Formula	Space group	System	Theory	Remark	Calculated electronic band gap [eV]	measured
Tl₄CdI₆	No. 128	structure relaxed with r2SCAN+rVV10	HISS	-	2.77	band gap = 2.8 eV
AgFe(SeO₄)₂	No. 12	-	HSE06	-	2.47	-
TiMo₂Al₂	No. 127	-1.2% (110) biaxial strain	HSE06	-	0.00	-
NaTe	No. 2	-	vdW-DF-cx	-	0.67	-
K₄Pa₃TaN₈	No. 166	-	HSE06	-	2.72	-
PbFCl-type BaClF	-	-	r2SCAN	-	5.95	-
Li₄FeNb₃O₁₂	No. 146	-	HSE06	-	2.59	-
Na₃TcBr₈	No. 21	-	HSE06	-	0.00	-
Ba₃GaSb₃	No. 64	-	r2SCAN+rVV10	-	0.40	-
Cs₂FBr	No. 166	-	DD-RSH-CAM	-	7.65	-
YNiSn₃	No. 107	-	r2SCAN	-	0.00	-
ThRu₂Si₂	No. 139	-	r2SCAN	-	0.00	-
Pd₂Au₅AgHg	No. 2	P1̄-ordered, unlike-pair fraction 100%	r2SCAN	-	0.00	-
PdSi₆₄	No. 166	-	HSE06	-	0.92	-
monoclinic NO₂	-	P = 2 GPa	DD-RSH-CAM	-	6.79	-
Bi₄SeTe₅	No. 12	-	HSEsol	-	0.64	-
C₁₀H₁₀Br₂N₂O₃	No. 2	-	HSE06	-	4.13	-
C₅H₄N₄S	No. 72	-	HSE06	-	3.10	-
monoclinic BaCO₃	-	-	WC	-	4.48	-
Cs2CaThTe4	P2/m	-	HSE06	-	1.94	-
HfTiSi₂	No. 31	-	HSE06	-	0.00	-
V₂AgGa	No. 123	-	WC	-	0.00	-
NpO2F2	R-3m	-	rev-vdW-DF2	doubtful: the gap is so narrow that the bands may be crossed or inverted	0.02	-
C15H11ClO	P-1	-	r2SCAN+rVV10	-	2.31	-